Computed values

| Compound | Space group | Method | Result |
|---|---|---|---|
| Cs2LiPO4 | Cmc21 | r2SCAN shifted to the HSE06 gap | refractive index at long wavelengths 1.64; electronic permittivity 2.68; refractive index at 589 nm 1.65; birefringence at long wavelengths 0.007; birefringence at 589 nm 0.007; Abbe number 64 |
| C6H12N10O3 | P-1 | r2SCAN+rVV10 shifted to the HSE06 gap | refractive index at long wavelengths 1.66; electronic permittivity 2.77; refractive index at 589 nm 1.69; birefringence at long wavelengths 0.299; birefringence at 589 nm 0.321; Abbe number 39 |
| YAg3Te3 | R-3 | r2SCAN+rVV10 shifted to the HSE06 gap | refractive index at long wavelengths 3.11; electronic permittivity 9.70; refractive index at 589 nm 3.81; birefringence at long wavelengths 0.172; birefringence at 589 nm 0.476; onset of direct absorption at 1 per μm 2.00 eV |
| BaSm2CoO5 | Immm | r2SCAN+U shifted to the HSE06 gap | refractive index at long wavelengths 2.05; electronic permittivity 4.21; refractive index at 589 nm 2.10; birefringence at long wavelengths 0.026; birefringence at 589 nm 0.032; Abbe number 32 |